Computed values

Au1 Lu1 O2 (P6_3/mmc) by SevenNet-l3i5 (machine-learned potential) → V/N 15.9 Å^3/atom
Au2 Ba1 P4 (Fddd), free holes by r2SCAN + SOC (remark: The undoped crystal's own electrons and holes change the coefficient by 10 μV/K or more up to 10¹⁸ per cm³ at 600 K and up to 10¹⁹ at 900 K, and the second set's often at heavier doping and lower temperature too. Those values hang on the gap, and on giving electrons and holes the same relaxation time. r2SCAN usually makes a gap too narrow. HSE06 gives these bands a gap of 0.74 eV) → S (300 K, doping 1e+18 cm⁻³) 522 μV K⁻¹, S (300 K, doping 1e+19 cm⁻³) 324 μV K⁻¹, S (300 K, doping 1e+20 cm⁻³) 130 μV K⁻¹, S (300 K, doping 1e+21 cm⁻³) 21 μV K⁻¹